{"formula": "tetragonal Au6CdPd", "sg": "I4/mmm, tetragonal", "xc": "r2SCAN", "conventional cell volume (16 atoms) [Å³]": 278.2}
{"formula": "tetragonal AgZr4", "sg": "I4/mmm, tetragonal", "xc": "HSE06", "cell volume V [Å³]": 220.4, "number of atoms in the cell": 10, "volume per atom [Å³]": 22.04}
{"formula": "hexagonal Co5GaSb2", "sg": "P63mc, hexagonal", "xc": "r2SCAN", "volume of the unit cell [Å³]": 238.4, "number of atoms in the cell": 16, "volume per atom [Å³]": 14.90}
{"formula": "orthorhombic ordered SnS0.5Se0.5", "sg": "Pmn21, orthorhombic", "xc": "MACE-MPA-0 (machine-learned potential)", "cell volume V [Å³]": 219.1, "number of atoms in the cell": 8}